Computed values

## HfTaCSi (R3m, no. 160)
MACE-MPA-0 (machine-learned potential) results
conventional cell volume (hexagonal axes): 176.7 Å³
number of formula units Z: 3